Simulation summary

* ScVO3 in Pnma, +0.5% uniaxial strain along [010]: HSE06 longest center-to-vertex distance in the O coordination polyhedron 2.392 Å